When the barium palladium aluminum oxide BaPdAl2O5 in No. 59 is calculated with r²SCAN, the unit-cell volume is 280.3 Å³, the number of atoms in the cell is 18 and the volume per atom is 15.57 Å³. When LaGdCuO4 in I4mm is calculated with GGA-PBE, the unit-cell volume is 193.6 Å³ and the number of atoms in the cell is 14. When MgZn3O4 in I-42m is calculated with rigid-ion Morse (force field), the unit-cell volume (16 atoms) is 188.3 Å³ and the volume per atom is 11.77 Å³. We ran GGA-PBEsol on InAl2P2Sb in No. 156 and found that its unit-cell volume (Z = 1) is 148.8 Å³ and its volume per atom is 24.81 Å³. When the Zr-Bi compound Zr5Bi in No. 65 is calculated with r²SCAN, the unit-cell volume is 279.8 Å³ and the number of atoms in the cell is 12. We ran HSE on the Hf-Zn-Ga compound HfZnGa2 in No. 123 and found that its unit-cell volume (4 atoms) is 65.46 Å³. When CuPt-ordered InAlP2 is calculated with PET-OMat-S+D3(BJ) (machine-learned potential), the unit-cell volume (hexagonal axes) is 273.1 Å³ and the number of formula units Z is 3. When L21 TaNi2Al is calculated with PET-OMat-S (machine-learned potential), the unit-cell volume is 213.3 Å³, the number of atoms in the cell is 16 and the volume per atom is 13.33 Å³. When the francium zinc sulfide Fr2Zn3S4 in No. 72 is calculated with r²SCAN+rVV10, the unit-cell volume is 932.4 Å³ and the number of formula units Z is 4. We ran r²SCAN+rVV10 on the thallium lead fluoride TlPbF3 in No. 33 and found that its unit-cell volume (Z = 4) is 383.0 Å³. We ran r²SCAN+rVV10 on NbS2 (niobium disulfide) in No. 166 and found that its unit-cell volume (hexagonal axes) is 179.6 Å³ and its number of atoms in the cell is 9. We ran r²SCAN on the barium yttrium copper oxide BaYCu2O5 in No. 123 and found that its unit-cell volume is 111.3 Å³, its number of atoms in the cell is 9 and its volume per atom is 12.37 Å³. When TiW2 in Fmmm is calculated with GGA-PBEsol, the unit-cell volume (12 atoms) is 188.2 Å³ and the volume per atom is 15.69 Å³. We ran r²SCAN+SOC on the Ca-Pd-Sn compound Ca2PdSn in No. 123 and found that its unit-cell volume is 98.56 Å³, its number of atoms in the cell is 4 and its volume per atom is 24.64 Å³. When Mo3S4Se2 in No. 156 is calculated with rVV10, the unit-cell volume is 173.1 Å³ and the number of formula units Z is 1. When Ge2InSbTe5 in R3m is calculated with r²SCAN+rVV10, the unit-cell volume (hexagonal axes, Z = 3) is 810.0 Å³. When AgAlCl4 (silver tetrachloroaluminate) in No. 12 is calculated with PET-OMat-S+D3(BJ) (machine-learned potential), the unit-cell volume (Z = 2) is 269.4 Å³ and the volume per atom is 22.45 Å³. When Pb2(BO3)F in No. 150 is calculated with r²SCAN+rVV10, the unit-cell volume is 105.6 Å³ and the number of formula units Z is 1. When chalcopyrite-type zinc germanium phosphide is calculated with GGA-PBE, the unit-cell volume (Z = 4) is 328.0 Å³. When the potassium hydride K3H2 in No. 164 is calculated with rev-vdW-DF2, the unit-cell volume is 150.8 Å³, the number of atoms in the cell is 5 and the volume per atom is 30.15 Å³. When CaB2O4 (calcium metaborate) in No. 5 is calculated with r²SCAN, the unit-cell volume (28 atoms) is 255.4 Å³. When TaSbO5 in No. 107 is calculated with CHGNet 0.3.0 (machine-learned potential), the unit-cell volume is 265.5 Å³, the number of atoms in the cell is 14 and the volume per atom is 18.96 Å³. We ran DFT-LDA on the Ba-Mg-Al compound Ba2Mg2Al in No. 12 and found that its unit-cell volume is 324.1 Å³ and its number of formula units Z is 2. We ran r²SCAN on the Sc-Ir-Pd compound Sc2IrPd in No. 123 and found that its unit-cell volume (Z = 1) is 68.79 Å³.